Rh6In2N (rhodium indium nitride) (Fm-3m, no. 225) was studied in r2SCAN meta-GGA, where its electron occupation of the 4d subshell per rhodium atom equals 8.2, its normalized first moment of the occupied Rh 4d projected density of states about E_F equals -2.58 eV, its electron occupation of the 5s subshell per indium atom equals 1.1, its normalized first moment of the occupied In 5s projected density of states about E_F equals -6.59 eV, its electron occupation of the 5p subshell per indium atom equals 2.0 and its normalized first moment of the occupied In 5p projected density of states about E_F equals -3.72 eV.